Calculated properties

According to r2SCAN with HSE06 band edges, interstitial O in Zn2SiO4 phase II (remark: further charges may be stable) has a no-phonon line energy for hole trapping by the defect in charge state -2 of 3.10 eV, a Franck-Condon shift dFC for capture of a hole by a center of charge -2 of 0.85 eV, a mean phonon energy ħω for hole capture at q = -2 of 55 meV, a Huang–Rhys factor (lower bound) for hole capture in the -2 charge state of 15.5, a classical hole capture barrier from the configuration coordinate diagram (initial charge -2) of 1.49 eV and a peak emission energy Eem for hole capture at charge -2 (if radiative) of 2.25 eV.

According to HSE06+SOC, conduction-band electrons in ZrTiO4 in P1 (remark: The electrons are so heavy that they may hop rather than move in bands, which the calculation assumes) has a Seebeck coefficient at 900 K and a carrier concentration of 1e+18 cm⁻³ of -802 μV K⁻¹, a Seebeck coefficient at 900 K and a carrier concentration of 1e+19 cm⁻³ of -604 μV K⁻¹, a Seebeck coefficient at 900 K and a carrier concentration of 1e+20 cm⁻³ of -405 μV K⁻¹ and a Seebeck coefficient at 900 K and a carrier concentration of 1e+21 cm⁻³ of -207 μV K⁻¹.

At the r²SCAN level, Y6IrIn2 in Amm2 shows an Y 4d PDOS at EF (states/eV/Y atom) of 0.87, an Ir 5d PDOS at EF (states/eV/Ir atom) of 0.30, an In 5s PDOS at EF (states/eV/In atom) of 0.034 and an In 5p PDOS at EF (states/eV/In atom) of 0.58.

At the HSE level, a Sn-for-In substitution in Mg2InSbN4 in Pmn21 shows a trap level Et − Ev (0/+1) of 2.21 eV and a trap depth Ec − Et (0/+1) of 0.03 eV.